crystal, symmetry, functional, "DMFT magnetic-ion character of the band-edge states (lesser of the two edge values, 0 if there is no gap or a broad band defines it) [%]"
GaTi8N4, I4/m, r2SCAN+DMFT at 600 K, 0.00